{"formula": "ordered Sc₀.₅Al₀.₅N", "sg": "No. 166", "case": "+3.38% shear strain between [0001] and [11-20]", "xc": "PBEsol on HSE06 bands + SOC", "remark": "doubtful", "direction-averaged μ_e at 300 K [cm²/Vs]": 493.2, "hole mobility at 300 K averaged over x, y and z [cm²/Vs]": 296.6}